Simulation summary

Calculations on BaBeF4 (Pnma) with DFT-r2SCAN yield a distance between the nearest beryllium and fluorine atoms of 1.53 Å and a distance between the nearest barium and fluorine atoms of 2.68 Å.
Calculations on monoclinic LaCoAsO6 (C2) with r²SCAN+U yield a distance between the nearest arsenic and oxygen atoms of 1.82 Å, a distance between the nearest cobalt and oxygen atoms of 1.83 Å and a distance between the nearest lanthanum and oxygen atoms of 2.42 Å.
Calculations on Y2NiPt3Ga2 (P3m1) with DFT-r2SCAN yield a distance between the nearest nickel and gallium atoms of 2.55 Å, a distance between the nearest platinum and gallium atoms of 2.57 Å, a distance between the nearest yttrium and platinum atoms of 2.87 Å and a distance between the nearest yttrium and nickel atoms of 2.88 Å.
With DFT-r2SCAN, we obtain for orthorhombic BaPtAuAl5 (Imm2) a distance between the nearest platinum and aluminum atoms of 2.38 Å, a distance between the nearest gold and aluminum atoms of 2.45 Å and a distance between the nearest barium and gold atoms of 3.44 Å.
Calculations on tetragonal Tb2Au2In (P4/mbm) with DFT-r2SCAN yield a dNN(Au–Au) of 2.88 Å, a distance between the nearest terbium and gold atoms of 2.93 Å and a distance between the nearest gold and indium atoms of 3.12 Å.
Calculations on NdIrSi (P213) with DFT-r2SCAN yield a distance between the nearest iridium and silicon atoms of 2.32 Å and a distance between the nearest neodymium and iridium atoms of 3.09 Å.
With r²SCAN+rVV10, we obtain for C15H16O5 (P-1) a distance between the nearest carbon and hydrogen atoms of 1.08 Å, a distance between the nearest carbon and oxygen atoms of 1.21 Å and a dNN(C–C) of 1.34 Å.
Calculations on rhombohedral Cs4CaPu3O12 (R-3) with r²SCAN+U yield a distance between the nearest plutonium and oxygen atoms of 1.94 Å, a distance between the nearest calcium and oxygen atoms of 2.47 Å and a distance between the nearest cesium and oxygen atoms of 3.12 Å.
With DFT-r2SCAN, we obtain for monoclinic MgIrGa3 (P21/m) a distance between the nearest iridium and gallium atoms of 2.51 Å and a distance between the nearest magnesium and iridium atoms of 2.75 Å.
With DFT-r2SCAN, we obtain for C15 PuPt2 a dNN(Pt–Pt) of 2.72 Å and a distance between the nearest plutonium and platinum atoms of 3.19 Å.
Calculations on Zr2ZnIn3 (Cmmm) with DFT-r2SCAN yield a distance between the nearest zirconium and indium atoms of 2.99 Å, a dNN(In–In) of 3.02 Å and a distance between the nearest zirconium and zinc atoms of 3.02 Å.
With DFT-r2SCAN, we obtain for rhombohedral Na3Sc3CrSe8 (R-3m) a distance between the nearest chromium and selenium atoms of 2.59 Å, a distance between the nearest scandium and selenium atoms of 2.70 Å and a distance between the nearest sodium and selenium atoms of 2.96 Å.